DFT results

Formula & Space group & Functional & Result \\
\hline
Na2LiGaF6 & P21/c & r2SCAN shifted to the HSE06 gap & long-wavelength refractive index 1.39; electronic dielectric constant 1.94; real refractive index (589 nm) 1.40; double refraction at long wavelengths 0.001; refractive-index anisotropy at 589 nm 0.001; νd 110 \\
CsClF4 & I4/mcm & r2SCAN shifted to the HSE06 gap & long-wavelength refractive index 1.58; electronic dielectric constant 2.49; real refractive index (589 nm) 1.60; double refraction at long wavelengths 0.148; refractive-index anisotropy at 589 nm 0.159; νd 35 \\
C18H14O3 & P-1 & r2SCAN+rVV10 shifted to the HSE06 gap & long-wavelength refractive index 1.96; electronic dielectric constant 3.84; real refractive index (589 nm) 2.28; double refraction at long wavelengths 0.638; refractive-index anisotropy at 589 nm 1.331; lowest photon energy with direct absorption coefficient α_dir ≥ 1 μm⁻¹ 1.91 eV \\
Ag3Bi3SnS8 (silver bismuth tin sulfide) & R-3m & r2SCAN shifted to the HSE06 gap with spin–orbit coupling & long-wavelength refractive index 3.64; electronic dielectric constant 13.3; real refractive index (589 nm) 4.51; double refraction at long wavelengths 0.357; refractive-index anisotropy at 589 nm 0.154; lowest photon energy with direct absorption coefficient α_dir ≥ 1 μm⁻¹ 1.56 eV \\
FeV2O6 (iron vanadium oxide) & C2/m & r2SCAN+U shifted to the HSE06 gap & long-wavelength refractive index 2.42; electronic dielectric constant 5.85; real refractive index (589 nm) 2.64; double refraction at long wavelengths 0.244; refractive-index anisotropy at 589 nm 0.341; lowest photon energy with direct absorption coefficient α_dir ≥ 1 μm⁻¹ 2.17 eV \\
Fr2AgIrF6 (francium silver iridium fluoride) & Fm-3m & r2SCAN shifted to the HSE06 gap with spin–orbit coupling & long-wavelength refractive index 1.71; electronic dielectric constant 2.93; real refractive index (589 nm) 1.73; νd 47; lowest photon energy with direct absorption coefficient α_dir ≥ 1 μm⁻¹ 4.31 eV; calculated energy difference ΔE (absorption onset minus band gap) 1.14 eV \\
Sr3P2S8 & P-3m1 & r2SCAN shifted to the HSE06 gap & long-wavelength refractive index 2.22; electronic dielectric constant 4.92; real refractive index (589 nm) 2.31; double refraction at long wavelengths 0.042; refractive-index anisotropy at 589 nm 0.041; lowest photon energy with direct absorption coefficient α_dir ≥ 1 μm⁻¹ 3.63 eV \\
AgI3O8 & Pnc2 & r2SCAN shifted to the HSE06 gap & long-wavelength refractive index 2.05; electronic dielectric constant 4.22; real refractive index (589 nm) 2.12; double refraction at long wavelengths 0.173; refractive-index anisotropy at 589 nm 0.194; νd 21 \\
Ca6As2PI3 & C2/m & r2SCAN+rVV10 shifted to the HSE06 gap & long-wavelength refractive index 2.38; electronic dielectric constant 5.67; real refractive index (589 nm) 2.61; double refraction at long wavelengths 0.012; refractive-index anisotropy at 589 nm 0.061; lowest photon energy with direct absorption coefficient α_dir ≥ 1 μm⁻¹ 2.58 eV \\
Cs2MgSnS4 & I-4 & r2SCAN+rVV10 shifted to the HSE06 gap & long-wavelength refractive index 2.04; electronic dielectric constant 4.17; real refractive index (589 nm) 2.13; double refraction at long wavelengths 0.098; refractive-index anisotropy at 589 nm 0.109; νd 16 \\
RbAuBr2Cl & C2/m & r2SCAN+rVV10 shifted to the HSE06 gap & long-wavelength refractive index 3.17; electronic dielectric constant 10.0; double refraction at long wavelengths 1.947; refractive-index anisotropy at 589 nm 0.875; lowest photon energy with direct absorption coefficient α_dir ≥ 1 μm⁻¹ 0.77 eV \\
ZnSb2O3Cl2 & Pnma & r2SCAN+rVV10 shifted to the HSE06 gap & long-wavelength refractive index 2.00; electronic dielectric constant 3.98; real refractive index (589 nm) 2.05; double refraction at long wavelengths 0.040; refractive-index anisotropy at 589 nm 0.046; νd 27 \\
K2Li4UO6 (potassium lithium uranium oxide) & P-3m1 & r2SCAN shifted to the HSE06 gap & long-wavelength refractive index 1.76; electronic dielectric constant 3.11; real refractive index (589 nm) 1.79; double refraction at long wavelengths 0.008; refractive-index anisotropy at 589 nm 0.010; νd 38 \\
RbLiGd2S4 & Cmcm & r2SCAN shifted to the HSE06 gap & long-wavelength refractive index 2.24; electronic dielectric constant 5.01; real refractive index (589 nm) 2.36; double refraction at long wavelengths 0.051; refractive-index anisotropy at 589 nm 0.068; νd 13 \\
C14H16S4 & P-1 & r2SCAN+rVV10 shifted to the HSE06 gap & long-wavelength refractive index 1.91; electronic dielectric constant 3.63; real refractive index (589 nm) 1.98; double refraction at long wavelengths 0.338; refractive-index anisotropy at 589 nm 0.395; νd 15 \\
Ca2MgBi2 & Cmc21 & r2SCAN+rVV10 shifted to the HSE06 gap & long-wavelength refractive index 3.36; electronic dielectric constant 11.3; real refractive index (589 nm) 4.40; double refraction at long wavelengths 0.089; refractive-index anisotropy at 589 nm 0.495; lowest photon energy with direct absorption coefficient α_dir ≥ 1 μm⁻¹ 1.31 eV \\